DFT results

At the r²SCAN+rVV10 level, thorium tritelluride (ThTe₃) (P2₁/m, No. 11) (at 300 kelvin) shows a median speed (heat carriers along the worst direction) of 0.92 km/s and a median lifetime (heat carriers along the worst direction) of 59 ps. At the r²SCAN level, NdBi2O4Cl (P4/mmm) (at 600 K) shows a median speed (heat carriers along the worst direction) of 1.1 km/s and a median lifetime (heat carriers along the worst direction) of 9.8 ps. According to r²SCAN+rVV10, RhOF (Pmmn) (at 600 K) has a median speed (heat carriers along the worst direction) of 1.5 km/s and a median lifetime (heat carriers along the worst direction) of 11 ps. At the r²SCAN+U level, CuCr₃O₈ (C2/m, No. 12) (at 600 kelvin) shows a median speed (heat carriers along the best direction) of 2.4 km/s and a median lifetime (heat carriers along the best direction) of 0.83 ps. According to r²SCAN+rVV10, MnSbSe4 (C2/m) (at 600 K) has a median speed (heat carriers along the worst direction) of 1.2 km/s and a median lifetime (heat carriers along the worst direction) of 32 ps. At the r²SCAN level, KYO₂ (R3̄m, No. 166) (at 300 kelvin) shows a median speed (heat carriers along the best direction) of 2.6 km/s and a median lifetime (heat carriers along the best direction) of 5.4 ps. According to r²SCAN+rVV10, NbS2Br2 (P-1) (at 300 K) has a median speed (heat carriers along the worst direction) of 1.2 km/s and a median lifetime (heat carriers along the worst direction) of 33 ps. At the r²SCAN+rVV10 level, Ca₄AsNTe (Cmcm, No. 63) (at 300 kelvin) shows a median speed (heat carriers along the worst direction) of 2.3 km/s and a median lifetime (heat carriers along the worst direction) of 7.3 ps. At the r²SCAN+rVV10 level, CrW₃S₈ (P6̄m2, No. 187) (at 600 kelvin) shows a median speed (heat carriers along the worst direction) of 1.3 km/s and a median lifetime (heat carriers along the worst direction) of 47 ps. According to r²SCAN+rVV10, Ca₂In₂S₅ (P3̄m1, No. 164) (at 300 kelvin) has a median speed (heat carriers along the best direction) of 1.8 km/s and a median lifetime (heat carriers along the best direction) of 18 ps. At the r²SCAN+rVV10 level, Ta2Se (P4/nmm) (at 600 K) shows a median speed (heat carriers along the worst direction) of 1.3 km/s and a median lifetime (heat carriers along the worst direction) of 53 ps. At the r²SCAN+rVV10 level, K₂AgAuTe₂ (P6̄m2, No. 187) (at 300 kelvin) shows a median speed (heat carriers along the worst direction) of 1.1 km/s and a median lifetime (heat carriers along the worst direction) of 41 ps.